crystal & space group & system & theory & remark & result \\
\hline
Cs$_{2}$BaInBi$_{2}$ & Pmc2$_{1}$, orthorhombic & - & r2SCAN+rVV10 & - & atomic volume 41.9 Å³ per atom \\
La$_{5}$Si$_{3}$N$_{9}$ & Cmce, orthorhombic & (1 1 1) surface plane, outermost layer N, subsurface N (out of SiN), Si, half a plane of N, Si (out of SiN), LaN, N, N and La & r²SCAN & - & change in distance of the outermost N atoms from the slab midplane on relaxation 0.14 angstrom \\
TaVSi2AsP & P4mm & - & r2SCAN+SOC & - & N(E) within ~0.4 eV of E$_{F}$ 0.239 states/eV per atom \\
zirconium(IV) molybdate (ZrMo$_{2}$O$_{8}$) & C2/c, monoclinic & - & r²SCAN & - & a-axis lattice thermal conductivity at 300 K (r2SCAN, phonon BTE) 2.37 W m⁻¹ K⁻¹; κ$_{L}$ along b at 300 K (r2SCAN, phonon BTE) 1.91 W m⁻¹ K⁻¹; phonon thermal conductivity along the c axis at 300 K from r2SCAN Boltzmann transport calculations 2.40 W m⁻¹ K⁻¹; r2SCAN BTE mean free path Λ$_{50}$ at 50% thermal conductivity accumulation at 300 K 7.3 nm; κ$_{L}$ (avg., isotopically pure, 300 K, r2SCAN-BTE) 2.30 W m⁻¹ K⁻¹; proportion of heat-carrying phonon scattering due to four-phonon interactions in an r2SCAN BTE calculation at 300 K 22.6 % \\
In4Ga2N5As & P3m1 & - & r²SCAN & - & crystal density 6.504 g/cm^3; mean NN distance 2.122 angstrom; a-axis lattice constant 3.491 angstrom; unit-cell parameter c 17.99 angstrom; mean bond length between the N site and its 4 nearest neighbours 2.124 angstrom \\
neodymium oxide fluoride (NdOF) & Pnma, orthorhombic & - & r²SCAN & - & elastic constant C$_{44}$ 37.8 GPa; elastic constant C$_{55}$ 54.3 GPa; elastic constant C$_{66}$ 51.9 GPa \\
MgHfNiIr & F$\bar{4}$3m, cubic & - & r²SCAN & - & total DOS at the Fermi energy calculated with SOC 0.53 per eV per atom; cohesive energy with SOC 5.30 eV per atom \\
Lu$_{2}$Ni$_{2}$O$_{7}$ & Fd$\bar{3}$m, cubic & temperature: 300 & r2SCAN+U & - & maximum directional κ$_{L}$ at 300 K from the r2SCAN+U phonon Boltzmann transport equation 8.36 W m⁻¹ K⁻¹; average lattice thermal conductivity of the isotopically pure crystal at 300 K (BTE, r2SCAN+U) 8.39 W m⁻¹ K⁻¹; relative weight of four-phonon processes in the scattering of heat-conducting phonons at 300 K (r2SCAN+U Boltzmann transport) 12.5 %; phonon mean free path at 50% cumulative lattice thermal conductivity at 300 K (BTE, r2SCAN+U) 75.1 nm; a-axis lattice thermal conductivity κ$_{lat}$ at 300 K (r2SCAN+U, phonon BTE) 8.36 W m⁻¹ K⁻¹; lattice thermal conductivity along the b axis at 300 K (BTE, r2SCAN+U) 8.36 W m⁻¹ K⁻¹ \\
LuAuSi & P$\bar{6}$m2, hexagonal & (10$\bar{1}$2) surface plane, outermost layer Au, subsurface Au and 2 Lu & r²SCAN & - & vacuum work function 4.17 eV \\
YAg$_{2}$InO$_{4}$ & P$\bar{3}$m1, trigonal & at 300 K & r²SCAN & - & κ$_{L}$ along a in a single 100 nm grain 7.0 W m⁻¹ K⁻¹; single-grain lattice thermal conductivity κ$_{l}$ (b axis, 100 nm grain) 7.0 W m⁻¹ K⁻¹; intragrain lattice thermal conductivity along c for a grain size of 100 nm 9.4 W m⁻¹ K⁻¹ \\
ordered Cd$_{0.5}$Zn$_{0.5}$HfN$_{2}$ & R3m, rhombohedral & - & HSE06 & - & calculated E$_{gap}$ 1.12 eV \\
V$_{4}$SiSe$_{4}$S$_{4}$ & F$\bar{4}$3m, cubic & (1 0 0) surface plane, outermost layer 2 Se, subsurface 2 S, from the bulk band edges & r²SCAN & - & CBM depth below vacuum 5.03 eV \\
Cd$_{2}$BiSbO$_{6}$ & R3, rhombohedral & - & LDA & doubtful: it includes the strain energy of another functional's geometry & alloy formation enthalpy from the R3 parent compounds CdBiO$_{3}$ and CdSbO$_{3}$ -126.1 meV/atom \\
Ba2InO3Cl & P4/nmm & - & r2SCAN+D3(BJ) & - & frequency of the lowest Γ-point optical mode (negative values denote imaginary frequencies) 40.62 1/cm; orientationally averaged electronic relative permittivity ε$_{r}$,∞ 3.834; static refractive index n(0) averaged over directions 1.958; birefringence (n$_{e}$ − n$_{o}$) -0.015 \\
NiAu$_{4}$Li & P4/mmm, tetragonal & - & HSE06 & - & atomic volume 15.6 Å³ per atom \\
Gd$_{5}$Ni$_{2}$Bi & I4/mcm, tetragonal & - & r²SCAN & - & atomic volume 26.0 Å³ per atom \\
RaNi$_{2}$S$_{4}$ & P2$_{1}$/m, monoclinic & - & r²SCAN & - & mean atoms-in-molecules (AIM) basin volume for Ra 29.3 Å^3; mean atoms-in-molecules (AIM) basin volume for Ni 13.8 Å^3; mean atoms-in-molecules (AIM) basin volume for S 22.7 Å^3 \\
Ga2IClBr4 & P1 & - & rVV10 & - & incompressibility 19 GPa \\
GeSbTeSe glass (atomic ratio Ge:Sb:Te:Se = 27:29:36:8) & - & - & r2SCAN+rVV10 & a learned potential made the glass & mass per unit volume 5.631 g/cm^3; elastic modulus (E) 26.947 GPa; mean coordination number (MCN) 2.947; average bond length 2.737 angstrom; formation energy 0.034 eV per atom \\
Nb$_{11.4}$Zr$_{10}$Y$_{6.7}$Sc$_{5.4}$O$_{66.6}$ glass & - & - & r2SCAN+rVV10 & a learned potential made the glass; this method failed its lab check; its conductivities tend to be low & thermal conductivity at 600 K from Allen-Feldman theory 1.12 W m⁻¹ K⁻¹ \\
K$_{2}$Ca$_{2}$WO$_{6}$ & C2/m, monoclinic & - & r²SCAN & - & electron density-of-states effective mass 2.7 m_0; effective density of states in the conduction band at 300 K 1.1e+20 per cm³; spacing of the two lowest CBs 0.17 eV; m$_{h}$* 4.3 m_0; DOS effective mass m*$_{DOS}$ (holes) 5.3 m_0; effective density of states in the valence band at 300 K 3e+20 per cm³ \\
Cd5TeSe4 & P3m1 & holes & HSE06 + SOC & - & 300 K Seebeck coefficient when doped to 1e+18 carriers per cubic centimeter 332 uV/K; 300 K Seebeck coefficient when doped to 1e+19 carriers per cubic centimeter 142 uV/K; 300 K Seebeck coefficient when doped to 1e+20 carriers per cubic centimeter 43 uV/K \\
Y$_{2}$PdIn$_{3}$ & Pmm2, orthorhombic & - & r²SCAN & - & orbital-resolved DOS at E$_{F}$ for Y 4d (eV⁻¹ per Y atom) 0.86; orbital-resolved DOS at E$_{F}$ for Pd 4d (eV⁻¹ per Pd atom) 0.23; orbital-resolved DOS at E$_{F}$ for In 5s (eV⁻¹ per In atom) 0.032; orbital-resolved DOS at E$_{F}$ for In 5p (eV⁻¹ per In atom) 0.30 \\
D03 Fe3Co & Fm-3m & at 600 K & r²SCAN & - & median mean free path (MFP) of heat-conducting phonons 23 nm; thermal-conductivity-weighted median phonon group velocity 3.0 km s⁻¹; τ$_{median}$ of heat-conducting phonons 6.9 ps \\
strontium aluminum tantalate (Sr$_{2}$AlTaO$_{6}$) & P6$_{3}$mc, hexagonal & - & HSE06 & - & calculated E$_{gap}$ 5.08 eV \\
BiAuO$_{2}$ & C2/m, monoclinic & - & r²SCAN & - & modulus of rigidity (G) 17.3 GPa; elastic modulus (E) 47.2 GPa; Poisson's coefficient ν 0.37; crystal density 10 g/cm^3; modulus of hydrostatic compression 55.4 GPa; universal anisotropic index 5.7 \\
Ta$_{3}$WAs$_{4}$ & Cm, monoclinic & - & MACE-MPA-0 (machine-learned potential) & - & atomic volume 17.2 Å³ per atom \\
SrPt$_{2}$Al$_{3}$ & C2/m, monoclinic & - & r²SCAN & - & maximum ρλ over the transport axes 45.9 ×10⁻¹⁶ Ω m² \\
CuPdGaO$_{4}$ & Imma, orthorhombic & - & r2SCAN + SOC & - & energy separation of the spin-split valence bands 0.00 meV; valence-band spin-splitting constant 0.00 eV Å; energy separation of the spin-split conduction bands 0.00 meV; spin-splitting strength α in the conduction band 0.00 eV Å \\
KTl$_{4}$F$_{5}$ & I4/m, tetragonal & - & r²SCAN & - & E(VB) − E(VB−1) 0.00 eV \\
Ga$_{4}$GeSe$_{4}$ & I$\bar{4}$, tetragonal & - & r2SCANh & without LO-TO splitting & top zone-centre optical mode 292 1/cm \\
BaPt$_{3}$Si & P4mm, tetragonal & - & r²SCAN & - & orbital-resolved DOS at E$_{F}$ for Ba 5d (eV⁻¹ per Ba atom) 0.13; orbital-resolved DOS at E$_{F}$ for Pt 5d (eV⁻¹ per Pt atom) 0.13; orbital-resolved DOS at E$_{F}$ for Si 3p (eV⁻¹ per Si atom) 0.18 \\